We ran r²SCAN+SOC on Ta8CuRuRh2 in I4/mmm, No. 139 and found that its unit-cell volume is 396.4 Å³ and its number of formula units Z is 2. When Cd2BaP2 in I4/mmm, No. 139 is calculated with DFT-HSE06, the cell volume (Z = 2) is 249.3 Å³ and the volume per atom is 24.93 Å³. We ran DFT (LDA) on gallium nitride in P63/mmc, No. 194 and found that its volume of the conventional unit cell is 38.20 Å³ and its number of atoms in the cell is 4. We ran DFT-PBEsol on CoRu3Ni4Si4 in Pm, No. 6 and found that its unit cell volume is 138.0 Å³ and its number of atoms in the cell is 12.